r2SCAN predicts that Sr2IrSnN in P4/mmm has a ⟨q_Bader⟩(Sr) of 1.37 e, a ⟨q_Bader⟩(Ir) of -0.26 e, a ⟨q_Bader⟩(Sn) of -1.20 e and a ⟨q_Bader⟩(N) of -1.29 e. r2SCAN+U gives NiV3O8 in P1, No. 1 a ⟨q_Bader⟩(Ni) of 1.41 e, a ⟨q_Bader⟩(V) of 2.31 e and a ⟨q_Bader⟩(O) of -1.04 e. r2SCAN+U gives Y2MgMnO6 in C2/m a ⟨q_Bader⟩(Y) of 2.24 e, a ⟨q_Bader⟩(Mg) of 1.75 e, a ⟨q_Bader⟩(Mn) of 2.01 e and a ⟨q_Bader⟩(O) of -1.37 e. r2SCAN gives HfNb3 in Immm, No. 71 a ⟨q_Bader⟩(Hf) of 0.71 e and a ⟨q_Bader⟩(Nb) of -0.24 e.